We ran PBEsol on Ru4SiGe in Pmn21 and found that its cell volume is 158.8 Å³, its number of atoms in the cell is 12 and its volume per atom is 13.23 Å³.